Compound	Space group	Theory	Result
NbMo2	I4/mmm	GGA-PBEsol	unit cell volume (6 atoms) 96.00 Å³
V5MnFe4	P4/mmm	GGA-PBEsol	unit cell volume (10 atoms) 114.2 Å³
MoC (molybdenum monocarbide)	P3m1	PET-OMat-S (machine-learned potential)	conventional cell volume (20 atoms) 238.9 Å³
wakefieldite (yttrium orthovanadate)	-	r²SCAN+rVV10	unit cell volume (24 atoms) 316.6 Å³
PtFe2MnB2	I41md	r²SCAN	unit cell volume (Z = 4) 249.8 Å³
Ag2NaPS4	P-42c	MACE-MPA-0+D3(BJ) (machine-learned potential)	unit cell volume (Z = 2) 354.6 Å³
CdFrICl2	P4/mmm	r²SCAN	volume of the conventional unit cell 170.5 Å³; number of atoms in the cell 5; volume per atom 34.10 Å³
HfSnS3Se	P3m1	rVV10	unit cell volume (6 atoms) 144.6 Å³
Rb3Cu2Cl7	Ccce	r²SCAN+U+rVV10	volume of the unit cell (Z = 4) 1249 Å³; volume per atom 26.03 Å³
Sn3SiO5	Pmc21	r²SCAN+rVV10	unit cell volume 272.7 Å³; number of formula units Z 2
GaAlN2	Pmn21	SCAN+rVV10	cell volume V 86.59 Å³; number of formula units Z 2
Ag2Ba2GeAs	P-6m2	r²SCAN	unit cell volume (6 atoms) 171.1 Å³
NbSe	Pmc21	r²SCAN+rVV10	cell volume V 236.3 Å³; number of formula units Z 6
CO2 (carbon dioxide)	Cc	DFT-LDA	cell volume 183.0 Å³; number of formula units Z 8; volume per atom 7.625 Å³
Ra2Rb2S3	C2/m	DFT-LDA	unit cell volume (14 atoms) 565.2 Å³
In2Cu2Au2PtPd	C222	HISS	volume of the unit cell 256.8 Å³; number of formula units Z 2
AlBN2	I-42d	r²SCAN	unit cell volume (Z = 4) 127.4 Å³; volume per atom 7.960 Å³
SrAg2O2	I41/amd	MACE-MPA-0 (machine-learned potential)	unit cell volume 352.2 Å³; number of formula units Z 4
Y2ZnMg3Si4	Fmmm	HSE	unit cell volume (40 atoms) 777.2 Å³; volume per atom 19.43 Å³
SnAg3	I4/mmm	r²SCAN	unit cell volume 151.1 Å³; number of atoms in the cell 8
TlDySe2	R-3m	HSE	volume of the unit cell (hexagonal axes) 349.7 Å³; number of formula units Z 3
hcp Ru	P63/mmc	PET-MAD-S 1.6 (machine-learned potential)	unit cell volume (2 atoms) 27.03 Å³; volume per atom 13.52 Å³
Co2Fe3Ti	Cmmm	PET-OMat-S (machine-learned potential)	volume of the unit cell 144.3 Å³; number of formula units Z 2; volume per atom 12.02 Å³
tetragonal strontium hafnate	I4/mcm	PET-OMAD-S (machine-learned potential)	cell volume (Z = 4) 268.6 Å³